formula	symmetry	method	result
orthorhombic ordered Cs₀.₂₅Na₀.₇₅I	Cmmm, orthorhombic	r2SCAN+rVV10	Vzz at the Cs nucleus 3.82 ×10²¹ V/m²; EFG asymmetry (Cs) 0.68; unsigned quadrupole coupling constant (QCC) of Cs 0.317 MHz; highest pure quadrupole resonance frequency of cesium 0.065 MHz
orthorhombic ScHf₂Rh₂	Cmcm, orthorhombic	r2SCAN meta-GGA	Vzz at the Sc nucleus 1.08 ×10²¹ V/m²; EFG asymmetry (Sc) 0.86; unsigned quadrupole coupling constant (QCC) of Sc 5.75 MHz; highest pure quadrupole resonance frequency of scandium 1.13 MHz
tetragonal LaNi₂Cu₄	I4/mmm, tetragonal	r2SCAN meta-GGA	Vzz at the La nucleus -3.36 ×10²¹ V/m²; EFG asymmetry (La) 0.00; unsigned quadrupole coupling constant (QCC) of La 16.7 MHz; highest pure quadrupole resonance frequency of lanthanum 3.59 MHz; Vzz at the Ni nucleus -0.69 ×10²¹ V/m²; EFG asymmetry (Ni) 0.00
tetragonal ScNbGe	P4/nmm, tetragonal	r2SCAN meta-GGA	Vzz at the Sc nucleus -2.54 ×10²¹ V/m²; EFG asymmetry (Sc) 0.00; unsigned quadrupole coupling constant (QCC) of Sc 13.5 MHz; highest pure quadrupole resonance frequency of scandium 2.90 MHz; Vzz at the Nb nucleus 1.16 ×10²¹ V/m²; EFG asymmetry (Nb) 0.00
monoclinic Ag₂RuBr₄F₂	C2/m, monoclinic	r2SCAN+rVV10	Vzz at the Ag nucleus 3.08 ×10²¹ V/m²; EFG asymmetry (Ag) 0.95; Vzz at the Ru nucleus 8.39 ×10²¹ V/m²; EFG asymmetry (Ru) 0.03; unsigned quadrupole coupling constant (QCC) of Ru 93.4 MHz; highest pure quadrupole resonance frequency of ruthenium 28.0 MHz
monoclinic RbSrFeBr₅	C2/c, monoclinic	r2SCAN+U+rVV10	Vzz at the Rb nucleus 3.99 ×10²¹ V/m²; EFG asymmetry (Rb) 0.47; unsigned quadrupole coupling constant (QCC) of Rb 12.9 MHz; highest pure quadrupole resonance frequency of rubidium 6.68 MHz; Vzz at the Sr nucleus -5.96 ×10²¹ V/m²; EFG asymmetry (Sr) 0.20
tetragonal LaMgZr₂	P4mm, tetragonal	r2SCAN meta-GGA	Vzz at the La nucleus -19.5 ×10²¹ V/m²; EFG asymmetry (La) 0.00; unsigned quadrupole coupling constant (QCC) of La 97.3 MHz; highest pure quadrupole resonance frequency of lanthanum 20.8 MHz; Vzz at the Mg nucleus -0.62 ×10²¹ V/m²; EFG asymmetry (Mg) 0.00
cubic PrTl₃	Pm3̄m, cubic	r2SCAN meta-GGA	Vzz at the Pr nucleus 0.00 ×10²¹ V/m²; Vzz at the Tl nucleus 28.7 ×10²¹ V/m²; EFG asymmetry (Tl) 0.00